Crystal  Space group  Theory  E above hull [meV per atom]  Atomization energy per atom [eV per atom]  DOS at the Fermi level [per eV per atom]  Unrenormalised electronic heat capacity coefficient [mJ/(mol K²)]  Crystal density [g cm⁻³]  Formation energy per atom including spin-orbit coupling [eV per atom]
Sb2Se  P21/m  r2SCAN+rVV10  75  2.85  0.04  0.30  6.10  -0.082
CrPt5  Cmmm  r2SCAN meta-GGA  0.0  5.55  1.22  17.22  18.98  -0.226